DFT results

Within r2SCAN meta-GGA, monoclinic CaGe(PO4)2 in C2/c, #15 is found to have an electron polaron coupling constant α of 2.85, a polaron binding energy E_pol (electron) of 205 meV, an electron polaron effective mass of 1.3 m_e, a hole Fröhlich parameter α_h of 5.06, a polaron binding energy for holes of 376 meV and an average ħω_LO of 69 meV.
orthorhombic Sr2MgSbAs in Cmc2_1, #36 was studied in r²SCAN+rVV10 and r²SCAN, where its electron polaron coupling constant α equals 0.856, its polaron binding energy E_pol (electron) equals 20 meV, its electron polaron effective mass equals 0.41 m_e, its hole Fröhlich parameter α_h equals 1.07, its polaron binding energy for holes equals 25 meV and its polaron-renormalized hole effective mass equals 0.66 m_e.
Within r²SCAN+rVV10 and r²SCAN, Bi3ScS6 in R-3 is found to have an electron polaron coupling constant α of 1.15, a polaron binding energy E_pol (electron) of 36 meV, an electron polaron effective mass of 0.63 m_e and an average ħω_LO of 31 meV.
tetragonal ReGaSi in P4/nmm, #129 was studied in r2SCAN meta-GGA, where its electron polaron coupling constant α equals 0.403, its polaron binding energy E_pol (electron) equals 15 meV, its electron polaron effective mass equals 0.55 m_e and its average ħω_LO equals 38 meV.
monoclinic Ca5Si2N6 in C2/c, #15 was studied in r2SCAN meta-GGA, where its electron polaron coupling constant α equals 1.92, its polaron binding energy E_pol (electron) equals 101 meV, its electron polaron effective mass equals 0.71 m_e, its hole Fröhlich parameter α_h equals 3.33, its polaron binding energy for holes equals 181 meV and its average ħω_LO equals 52 meV.
monoclinic HoMoO4F in P2_1/c, #14 was studied in r2SCAN meta-GGA, where its electron polaron coupling constant α equals 6.32, its hole Fröhlich parameter α_h equals 5.47 and its average ħω_LO equals 54 meV.
Within r2SCAN meta-GGA, RuAsTe in P21/c is found to have an electron polaron coupling constant α of 0.323, a polaron binding energy E_pol (electron) of 11 meV, an electron polaron effective mass of 0.79 m_e, a hole Fröhlich parameter α_h of 0.278, a polaron binding energy for holes of 9.2 meV and a polaron-renormalized hole effective mass of 0.70 m_e.
Within r2SCAN meta-GGA, trigonal BaCa2O3 in P-3m1, #164 is found to have an electron polaron coupling constant α of 2.73, a polaron binding energy E_pol (electron) of 168 meV, an electron polaron effective mass of 1.1 m_e, a hole Fröhlich parameter α_h of 3.97 and a polaron binding energy for holes of 249 meV.
Within r2SCAN meta-GGA, hexagonal Zn2Sn3O8 in P6_3mc, #186 is found to have an electron polaron coupling constant α of 1.18, a polaron binding energy E_pol (electron) of 76 meV, an electron polaron effective mass of 0.31 m_e and an average ħω_LO of 64 meV.
cubic Ba2GaNbO6 in Fm-3m, #225 was studied in r2SCAN meta-GGA, where its electron polaron coupling constant α equals 3.77, its polaron binding energy E_pol (electron) equals 293 meV, its hole Fröhlich parameter α_h equals 3.46, its polaron binding energy for holes equals 268 meV and its average ħω_LO equals 74 meV.
monoclinic BaAg2SiSe2S2 in C2, #5 was studied in r²SCAN+rVV10 and r²SCAN, where its electron polaron coupling constant α equals 0.975, its polaron binding energy E_pol (electron) equals 21 meV, its electron polaron effective mass equals 0.29 m_e, its hole Fröhlich parameter α_h equals 1.25, its polaron binding energy for holes equals 27 meV and its polaron-renormalized hole effective mass equals 0.51 m_e.
Within r2SCAN meta-GGA, tetragonal ZnBeGe2N4 in I-4, #82 is found to have an electron polaron coupling constant α of 0.532, a polaron binding energy E_pol (electron) of 52 meV, an electron polaron effective mass of 0.29 m_e, a hole Fröhlich parameter α_h of 1.02 and a polaron binding energy for holes of 99 meV.
monoclinic Sm2Ta2O7Cl2 in C2/m, #12 was studied in r2SCAN meta-GGA, where its electron polaron coupling constant α equals 4.35, its polaron binding energy E_pol (electron) equals 318 meV and its average ħω_LO equals 69 meV.
Within r²SCAN+rVV10 and r²SCAN, monoclinic Pt2SnSe6 in C2/m, #12 is found to have an electron polaron coupling constant α of 0.249, a polaron binding energy E_pol (electron) of 4.9 meV, an electron polaron effective mass of 0.44 m_e, a hole Fröhlich parameter α_h of 0.381, a polaron binding energy for holes of 7.7 meV and a polaron-renormalized hole effective mass of 0.62 m_e.